Simulation summary

[r2SCAN meta-GGA] Fe3Sr2O3Se2 (space group Pbam, no. 55), for T = 300 K: lattice thermal conductivity within one 100 nm grain (a) = 1.6 W/(m K), lattice thermal conductivity within one 100 nm grain (b) = 1.1 W/(m K), lattice thermal conductivity within one 100 nm grain (c) = 3.2 W/(m K)
[r2SCAN meta-GGA] CrAgTeO6 (space group Cc, no. 9), for T = 600 K: lattice thermal conductivity within one 100 nm grain (a) = 3.1 W/(m K), lattice thermal conductivity within one 100 nm grain (b) = 2.9 W/(m K), lattice thermal conductivity within one 100 nm grain (c) = 1.4 W/(m K)
[r2SCAN+U] manganese sulfate (MnSO4) (space group Pmn2_1, no. 31), for T = 600 K: lattice thermal conductivity within one 100 nm grain (a) = 1.5 W/(m K), lattice thermal conductivity within one 100 nm grain (b) = 1.4 W/(m K), lattice thermal conductivity within one 100 nm grain (c) = 1.5 W/(m K)
[r2SCAN+rVV10] SnInSe (space group P-3m1, no. 164), for T = 300 K (remark: metallic, and in good metals electrons carry most of the heat; the lattice part leaves out scattering by electrons, so may be too high): lattice thermal conductivity within one 100 nm grain (a) = 3.7 W/(m K), lattice thermal conductivity within one 100 nm grain (b) = 3.7 W/(m K), lattice thermal conductivity within one 100 nm grain (c) = 0.57 W/(m K)
[r2SCAN meta-GGA] Fe2Ba2OSe2F2 (space group I4/mmm, no. 139), for T = 300 K: lattice thermal conductivity within one 100 nm grain (a) = 3.1 W/(m K), lattice thermal conductivity within one 100 nm grain (b) = 3.1 W/(m K), lattice thermal conductivity within one 100 nm grain (c) = 1.4 W/(m K)
[r2SCAN meta-GGA] ZrHfSrBaO6 (space group P2_1, no. 4), for T = 300 K: lattice thermal conductivity within one 100 nm grain (a) = 2.0 W/(m K), lattice thermal conductivity within one 100 nm grain (b) = 2.1 W/(m K), lattice thermal conductivity within one 100 nm grain (c) = 1.5 W/(m K)
[r2SCAN+rVV10] CaSr2P2 (space group Cmc2_1, no. 36), for T = 600 K: lattice thermal conductivity within one 100 nm grain (a) = 1.1 W/(m K), lattice thermal conductivity within one 100 nm grain (b) = 0.76 W/(m K), lattice thermal conductivity within one 100 nm grain (c) = 0.80 W/(m K)
[r2SCAN meta-GGA] Cr3GaMn2Se8 (space group R-3m, no. 166), for T = 300 K: lattice thermal conductivity within one 100 nm grain (a) = 3.5 W/(m K), lattice thermal conductivity within one 100 nm grain (b) = 3.5 W/(m K), lattice thermal conductivity within one 100 nm grain (c) = 3.3 W/(m K)
[r2SCAN meta-GGA] HoOCl (space group P4/nmm), at 300 K: lattice thermal conductivity within one 100 nm grain (a) = 5.9 W/(m K), lattice thermal conductivity within one 100 nm grain (b) = 5.9 W/(m K), lattice thermal conductivity within one 100 nm grain (c) = 1.1 W/(m K)
[r2SCAN meta-GGA] K2Zr(BO3)2 (space group R-3m), at 300 K: lattice thermal conductivity within one 100 nm grain (a) = 4.1 W/(m K), lattice thermal conductivity within one 100 nm grain (b) = 4.1 W/(m K), lattice thermal conductivity within one 100 nm grain (c) = 1.9 W/(m K)
[r2SCAN+rVV10] ZrCa2Se4 (space group Pbam, no. 55), for T = 300 K: lattice thermal conductivity within one 100 nm grain (a) = 1.1 W/(m K), lattice thermal conductivity within one 100 nm grain (b) = 0.76 W/(m K), lattice thermal conductivity within one 100 nm grain (c) = 2.0 W/(m K)
[r2SCAN meta-GGA] strontium metavanadate (SrV2O6) (space group Pnma, no. 62), for T = 600 K: lattice thermal conductivity within one 100 nm grain (a) = 1.3 W/(m K), lattice thermal conductivity within one 100 nm grain (b) = 3.6 W/(m K), lattice thermal conductivity within one 100 nm grain (c) = 1.1 W/(m K)
[r2SCAN+rVV10] TiHfS6 (space group Pm, no. 6), for T = 600 K: lattice thermal conductivity within one 100 nm grain (a) = 2.7 W/(m K), lattice thermal conductivity within one 100 nm grain (b) = 4.9 W/(m K), lattice thermal conductivity within one 100 nm grain (c) = 0.48 W/(m K)
[r2SCAN meta-GGA] ZnTiN2 (space group I-42d), at 600 K: lattice thermal conductivity within one 100 nm grain (a) = 6.8 W/(m K), lattice thermal conductivity within one 100 nm grain (b) = 6.8 W/(m K), lattice thermal conductivity within one 100 nm grain (c) = 7.8 W/(m K)
[r2SCAN+rVV10] K2ThSeS2 (space group C2/m), at 600 K: lattice thermal conductivity within one 100 nm grain (a) = 0.89 W/(m K), lattice thermal conductivity within one 100 nm grain (b) = 0.80 W/(m K), lattice thermal conductivity within one 100 nm grain (c) = 0.57 W/(m K)
[r2SCAN meta-GGA] TiY4Si2O9F6 (space group Cmcm, no. 63), for T = 300 K: lattice thermal conductivity within one 100 nm grain (a) = 3.0 W/(m K), lattice thermal conductivity within one 100 nm grain (b) = 2.8 W/(m K), lattice thermal conductivity within one 100 nm grain (c) = 3.8 W/(m K)
[r2SCAN meta-GGA] LaMoN3 (space group R3c), at 600 K: lattice thermal conductivity within one 100 nm grain (a) = 2.8 W/(m K), lattice thermal conductivity within one 100 nm grain (b) = 2.8 W/(m K), lattice thermal conductivity within one 100 nm grain (c) = 2.3 W/(m K)
[r2SCAN meta-GGA] Be8Na5RbO11 (space group P-1, no. 2), for T = 300 K: lattice thermal conductivity within one 100 nm grain (a) = 1.9 W/(m K), lattice thermal conductivity within one 100 nm grain (b) = 1.8 W/(m K), lattice thermal conductivity within one 100 nm grain (c) = 0.87 W/(m K)
[r2SCAN meta-GGA] dibarium trisilicate (Ba2Si3O8) (space group P2_1, no. 4), for T = 300 K: lattice thermal conductivity within one 100 nm grain (a) = 1.0 W/(m K), lattice thermal conductivity within one 100 nm grain (b) = 1.9 W/(m K), lattice thermal conductivity within one 100 nm grain (c) = 1.1 W/(m K)
[r2SCAN meta-GGA] IrScBa3O6 (space group R-3c, no. 167), for T = 600 K: lattice thermal conductivity within one 100 nm grain (a) = 2.0 W/(m K), lattice thermal conductivity within one 100 nm grain (b) = 2.0 W/(m K), lattice thermal conductivity within one 100 nm grain (c) = 4.0 W/(m K)
[r2SCAN meta-GGA] AlCo2Ta2Sb (space group I-42d, no. 122), for T = 600 K: lattice thermal conductivity within one 100 nm grain (a) = 5.6 W/(m K), lattice thermal conductivity within one 100 nm grain (b) = 5.6 W/(m K), lattice thermal conductivity within one 100 nm grain (c) = 4.5 W/(m K)
[r2SCAN meta-GGA] Ag2AlBSe4 (space group I-4), at 300 K: lattice thermal conductivity within one 100 nm grain (a) = 0.72 W/(m K), lattice thermal conductivity within one 100 nm grain (b) = 0.72 W/(m K), lattice thermal conductivity within one 100 nm grain (c) = 0.55 W/(m K)
[r2SCAN meta-GGA] RuO2F (space group Pnna), at 300 K: lattice thermal conductivity within one 100 nm grain (a) = 9.8 W/(m K), lattice thermal conductivity within one 100 nm grain (b) = 4.5 W/(m K), lattice thermal conductivity within one 100 nm grain (c) = 4.5 W/(m K)
[r2SCAN+rVV10] CdBeTe2 (space group Pmc21), at 600 K: lattice thermal conductivity within one 100 nm grain (a) = 2.5 W/(m K), lattice thermal conductivity within one 100 nm grain (b) = 1.6 W/(m K), lattice thermal conductivity within one 100 nm grain (c) = 1.6 W/(m K)
[r2SCAN+rVV10] Sr2CuO2Br2 (space group I4/mmm), at 300 K: lattice thermal conductivity within one 100 nm grain (a) = 4.4 W/(m K), lattice thermal conductivity within one 100 nm grain (b) = 4.4 W/(m K), lattice thermal conductivity within one 100 nm grain (c) = 0.86 W/(m K)
[r2SCAN meta-GGA] V3GaNiSe8 (space group R3m, no. 160), for T = 600 K: lattice thermal conductivity within one 100 nm grain (a) = 1.2 W/(m K), lattice thermal conductivity within one 100 nm grain (b) = 1.2 W/(m K), lattice thermal conductivity within one 100 nm grain (c) = 0.74 W/(m K)
[r2SCAN meta-GGA] GaZn2O2N (space group Cmc2_1, no. 36), for T = 300 K: lattice thermal conductivity within one 100 nm grain (a) = 12 W/(m K), lattice thermal conductivity within one 100 nm grain (b) = 14 W/(m K), lattice thermal conductivity within one 100 nm grain (c) = 16 W/(m K)
[r2SCAN+U] FeYSr3O6 (space group R-3c, no. 167), for T = 300 K: lattice thermal conductivity within one 100 nm grain (a) = 3.0 W/(m K), lattice thermal conductivity within one 100 nm grain (b) = 3.0 W/(m K), lattice thermal conductivity within one 100 nm grain (c) = 5.9 W/(m K)
[r2SCAN meta-GGA] MnLa2BaS5 (space group I4/mcm, no. 140), for T = 300 K: lattice thermal conductivity within one 100 nm grain (a) = 1.1 W/(m K), lattice thermal conductivity within one 100 nm grain (b) = 1.1 W/(m K), lattice thermal conductivity within one 100 nm grain (c) = 1.0 W/(m K)
[r2SCAN+U] NiTe6O13 (space group R-3, no. 148), for T = 600 K: lattice thermal conductivity within one 100 nm grain (a) = 1.2 W/(m K), lattice thermal conductivity within one 100 nm grain (b) = 1.2 W/(m K), lattice thermal conductivity within one 100 nm grain (c) = 0.96 W/(m K)
[r2SCAN+U] NiLa2Ba2Te2O12 (space group R-3, no. 148), for T = 600 K: lattice thermal conductivity within one 100 nm grain (a) = 1.5 W/(m K), lattice thermal conductivity within one 100 nm grain (b) = 1.5 W/(m K), lattice thermal conductivity within one 100 nm grain (c) = 1.2 W/(m K)
[r2SCAN+rVV10] CuAlGeTe4 (space group I-4), at 300 K: lattice thermal conductivity within one 100 nm grain (a) = 3.1 W/(m K), lattice thermal conductivity within one 100 nm grain (b) = 3.1 W/(m K), lattice thermal conductivity within one 100 nm grain (c) = 2.7 W/(m K)